{"compound": "Ta3AuC2", "space_group": "P63/mmc", "method": "r²SCAN", "bare plasma frequency ωpl [eV]": 3.63, "root-mean-square Fermi velocity [×10⁵ m/s]": 4.77, "resistivity–mean free path product (ρλ) [×10⁻¹⁶ Ω m²]": 18.8, "smallest intraband plasma frequency [eV]": 3.49, "maximum Drude plasma frequency [eV]": 3.69, "resistivity × MFP along the best axis [×10⁻¹⁶ Ω m²]": 18.1}
{"compound": "SrAu4Al4", "space_group": "I4/m", "method": "r²SCAN", "bare plasma frequency ωpl [eV]": 3.28, "root-mean-square Fermi velocity [×10⁵ m/s]": 6.55, "resistivity–mean free path product (ρλ) [×10⁻¹⁶ Ω m²]": 32.4, "smallest intraband plasma frequency [eV]": 3.16, "maximum Drude plasma frequency [eV]": 3.50, "resistivity × MFP along the best axis [×10⁻¹⁶ Ω m²]": 30.4}
{"compound": "Au2MnZr6", "space_group": "P-62m, no. 189", "method": "r²SCAN", "bare plasma frequency ωpl [eV]": 2.98, "root-mean-square Fermi velocity [×10⁵ m/s]": 2.75, "resistivity–mean free path product (ρλ) [×10⁻¹⁶ Ω m²]": 16.3, "smallest intraband plasma frequency [eV]": 2.21, "maximum Drude plasma frequency [eV]": 4.12, "resistivity × MFP along the best axis [×10⁻¹⁶ Ω m²]": 8.83}
{"compound": "Ga2PdV", "space_group": "P4/mmm, no. 123", "method": "r²SCAN", "bare plasma frequency ωpl [eV]": 2.92, "root-mean-square Fermi velocity [×10⁵ m/s]": 3.63, "resistivity–mean free path product (ρλ) [×10⁻¹⁶ Ω m²]": 23.3, "smallest intraband plasma frequency [eV]": 2.65, "maximum Drude plasma frequency [eV]": 3.38, "resistivity × MFP along the best axis [×10⁻¹⁶ Ω m²]": 21.5}